When monoclinic InGaN$_{2}$ (space group No. 8) is calculated with DFT (PBEsol), the conventional cell volume is 213.3 Å³ and the number of atoms in the cell is 16.
When Sr2PbHfO6 (space group Pmm2) is calculated with DFT (PBE), the unit cell volume is 150.7 Å³ and the number of atoms in the cell is 10.
When hexagonal Ca$_{3}$BiBO$_{3}$ (space group No. 194) is calculated with r2SCAN meta-GGA, the cell volume V is 300.6 Å³ and the number of formula units Z is 2.
When orthorhombic Sr$_{5}$Au$_{2}$Si$_{2}$ (space group No. 64) is calculated with r2SCAN meta-GGA, the cell volume (36 atoms) is 1107 Å³.
When orthorhombic In$_{5}$As$_{3}$S$_{3}$ (space group No. 25) is calculated with r2SCAN meta-GGA, the volume of the conventional unit cell (Z = 1) is 314.8 Å³ and the volume per atom is 28.62 Å³.
We ran r2SCAN+rVV10 on TlS2 (space group I4/mcm) and found that its volume of the conventional unit cell (Z = 4) is 283.2 Å³.
We ran PET-OMat-S (machine-learned potential) on tetragonal IrRhSn$_{4}$ (space group No. 123) and found that its cell volume (6 atoms) is 132.5 Å³ and its volume per atom is 22.09 Å³.
We ran PET-OMat-S (machine-learned potential) on ZrTa3Nb4 (space group P4/mmm) and found that its volume of the conventional unit cell (Z = 1) is 150.0 Å³ and its volume per atom is 18.75 Å³.
When V4AuSiC2 (space group P-6m2) is calculated with r2SCAN meta-GGA, the unit cell volume (8 atoms) is 94.56 Å³.
When tetragonal CoPd$_{2}$Zn (space group No. 99) is calculated with DFT (PBEsol), the volume of the unit cell (Z = 1) is 52.60 Å³ and the volume per atom is 13.15 Å³.
We ran PET-OMAD-S (machine-learned potential) on orthorhombic AlIn (space group No. 59) and found that its unit cell volume is 89.56 Å³, its number of atoms in the cell is 4 and its volume per atom is 22.39 Å³.
When Ti3CuO (space group Cmcm) is calculated with r2SCAN meta-GGA, the unit cell volume is 259.4 Å³ and the number of atoms in the cell is 20.
We ran rVV10 on monoclinic SnGe$_{3}$TeSe$_{3}$ (space group No. 6) and found that its cell volume is 219.1 Å³, its number of atoms in the cell is 8 and its volume per atom is 27.38 Å³.
When orthorhombic BaAg$_{2}$GaSe$_{4}$ (space group No. 23) is calculated with r2SCAN+rVV10, the unit cell volume (Z = 2) is 406.2 Å³ and the volume per atom is 25.39 Å³.
When trigonal Sn$_{2}$P$_{2}$Te$_{5}$ (space group No. 164) is calculated with rVV10, the volume of the conventional unit cell is 268.1 Å³ and the number of atoms in the cell is 9.
We ran r2SCAN meta-GGA on tetragonal Mn$_{2}$SiO$_{4}$ (space group No. 82) and found that its volume of the unit cell (14 atoms) is 183.5 Å³.